RbPtTe (P213, no. 198) | r²SCAN | volume of the conventional unit cell: 374.5 Å³ | number of atoms in the cell: 12
Sr21B6N20 (Pm) | r²SCAN | volume of the conventional unit cell: 863.4 Å³ | number of atoms in the cell: 47
TlMgInBr6 (P312, no. 149) | r²SCAN+rVV10 | volume of the conventional unit cell: 294.3 Å³ | number of formula units Z: 1
sodium hexafluorohafnate(IV) (P-31m, no. 162) | r²SCAN | volume of the conventional unit cell: 123.4 Å³ | number of atoms in the cell: 9 | volume per atom: 13.71 Å³
K4Pb2BiSb3 (Cm, no. 8) | PBEsol | volume of the conventional unit cell (20 atoms): 821.7 Å³
Cs2KAuF6 (I4/mmm) | r²SCAN+rVV10 | volume of the conventional unit cell: 400.4 Å³ | number of formula units Z: 2
TiNb2 (P63/mmc) | SCAN | volume of the conventional unit cell (Z = 2): 106.0 Å³ | volume per atom: 17.67 Å³
infinite-layer CaFeO2 (P4/mmm, no. 123) | HSE06 | volume of the conventional unit cell (4 atoms): 50.06 Å³
In2Al2N3As (Pmm2, no. 25) | PBEsol | volume of the conventional unit cell: 122.2 Å³ | number of formula units Z: 1
L12 MnNi3 (Pm-3m) | MACE-MPA-0 (machine-learned potential) | volume of the conventional unit cell: 45.77 Å³ | number of atoms in the cell: 4
C6Cl3F3 (C2/c, no. 15) | rev-vdW-DF2 | volume of the conventional unit cell: 742.4 Å³ | number of atoms in the cell: 48 | volume per atom: 15.47 Å³
ordered ScSe0.5S0.5 (R-3m, no. 166) | HSE06 | volume of the conventional unit cell (hexagonal axes): 225.7 Å³ | number of atoms in the cell: 12
Ba2ZnSi2O7 (C2/c, no. 15) | r²SCANh | volume of the conventional unit cell: 711.4 Å³ | number of formula units Z: 4 | volume per atom: 14.82 Å³
Sc3CuZn2CdSi2 (Amm2, no. 38) | SevenNet-l3i5 (machine-learned potential) | volume of the conventional unit cell: 311.9 Å³ | number of formula units Z: 2 | volume per atom: 17.33 Å³
Sr2Cd3ZnGa4 (P-4m2, no. 115) | r²SCAN | volume of the conventional unit cell: 229.1 Å³ | number of formula units Z: 1 | volume per atom: 22.91 Å³
Pd3Pt4 (P63/m, no. 176) | r²SCAN | volume of the conventional unit cell: 212.8 Å³ | number of formula units Z: 2
ZrGaGe (Cmcm, no. 63) | r²SCAN | volume of the conventional unit cell (12 atoms): 218.2 Å³
Al4Si (I4/m, no. 87) | TPSS | volume of the conventional unit cell: 155.9 Å³ | number of formula units Z: 2
Y4HfPt5 (P4/mmm, no. 123) | MACE-MPA-0 (machine-learned potential) | volume of the conventional unit cell (10 atoms): 208.2 Å³
CuInZr2S6 (P21/m, no. 11) | r²SCAN+rVV10 | volume of the conventional unit cell: 430.4 Å³ | number of atoms in the cell: 20
FeGa2Te4 (P-42m) | SevenNet-0 (machine-learned potential) (remark: not the ground state) | volume of the conventional unit cell: 219.5 Å³ | number of formula units Z: 1
Ca4ZnCu5Sn2 (Amm2, no. 38) | PBEsol | volume of the conventional unit cell: 452.6 Å³ | number of atoms in the cell: 24 | volume per atom: 18.86 Å³
MnPd3Ni4 (I4/mmm, no. 139) | rVV10 | volume of the conventional unit cell (Z = 2): 211.6 Å³
La2AgN (Cmcm, no. 63) | r²SCANh | volume of the conventional unit cell: 365.1 Å³ | number of atoms in the cell: 16
Ba3Ga2Te6 (C2/c, no. 15) | r²SCAN+rVV10 | volume of the conventional unit cell (44 atoms): 1609 Å³
Ti2Ni2GeSi (R3m, no. 160) | r²SCAN | volume of the conventional unit cell (hexagonal axes): 521.2 Å³ | number of atoms in the cell: 36
MnRh2O4 (Fd-3m) | r²SCAN+U | volume of the conventional unit cell (56 atoms): 643.4 Å³ | volume per atom: 11.49 Å³
LuTaN2 (P63/mmc, no. 194) | r²SCAN+rVV10 | volume of the conventional unit cell: 91.68 Å³ | number of formula units Z: 2
MgYCo2Cu2 (Imm2) | PBEsol | volume of the conventional unit cell (Z = 2): 171.7 Å³ | volume per atom: 14.31 Å³
Ca2YSe3 (C2/m) | HSE06 | volume of the conventional unit cell (12 atoms): 300.0 Å³ | volume per atom: 25.00 Å³
La2PuO6 (Immm, no. 71) | r²SCAN | volume of the conventional unit cell (Z = 2): 254.7 Å³
In2GaN3 (P3m1, no. 156) | PBEsol | volume of the conventional unit cell (Z = 2): 169.3 Å³